orthorhombic La2RhIrSn4 (Amm2, orthorhombic) by r2SCAN → total DOS at the Fermi energy calculated with SOC 0.44 per eV per atom
orthorhombic La4As3Te (Pmmm, orthorhombic) by r2SCAN+rVV10 → total DOS at the Fermi energy calculated with SOC 0.28 per eV per atom
orthorhombic Nb4AuAl (Cmmm, orthorhombic) by r2SCAN → total DOS at the Fermi energy calculated with SOC 0.74 per eV per atom
tetragonal Hf2Pt9Cu (P4/mmm, tetragonal) by r2SCAN → total DOS at the Fermi energy calculated with SOC 0.67 per eV per atom, cohesive energy including spin-orbit coupling 5.98 eV/atom